{"compound": "monoclinic Se3 Zr2", "space_group": "C2/m", "method": "r²SCAN+rVV10", "a-axis plasma frequency [eV]": 3.66, "plasma energy along the b direction [eV]": 4.13, "c-axis plasma energy ħω_p [eV]": 3.05, "highest Drude plasma frequency along any direction [eV]": 4.13}